| Crystal | Symmetry | Functional | Result |
|---|---|---|---|
| Cs2TaSI5 | I4mm, no. 107 | HSE06 | calculated direct gap Eg^dir 1.78 eV; calculated Eg^SOC 1.49 eV; calculated smallest direct gap including spin–orbit coupling (SOC) 1.55 eV |
| Sc3CSF | P21/m, no. 11 | r2SCAN | per-atom electron population of the occupied Sc(3d) states 1.6; occupied Sc 3d band centre relative to EF -2.88 eV; per-atom electron population of the occupied C(2p) states 3.5; occupied C 2p band centre relative to EF -2.57 eV; per-atom electron population of the occupied S(3p) states 4.8; occupied S 3p band centre relative to EF -4.68 eV |
| Nb2Ir2SnSi | Pm | r2SCAN | calculated direct gap Eg^dir 1.04 eV; calculated Eg^SOC 0.72 eV |
| MgAu2Zn | I-4m2, no. 119 | r2SCAN | absolute value of eQV_zz/h at the zinc nucleus 1.91 MHz; Zn NQR frequency ν_NQR (highest line) 0.572 MHz |